DFT results

PBEsol+DMFT at 600 K, paramagnetic predicts that Cr2Th3N6 (space group I4/mmm) has a DMFT instantaneous local magnetic moment of 2.49 μB, a long-time local moment from DMFT of 1.85 μB and an E_g (DMFT, paramagnetic) of 0.0 eV.